Calculated properties

According to r²SCAN, AlSnTaO6 (space group P-31c) has a C11 of 407 GPa, a C12 of 156 GPa, a C13 of 147 GPa, a C33 of 302 GPa, a C44 of 129 GPa and a C15 of 4.4 GPa. At the r²SCAN level, Sc2Al (space group I4/mmm) shows a real dielectric function ε1(633 nm) of -8.0 and an imaginary part of the relative permittivity at 633 nm of 15.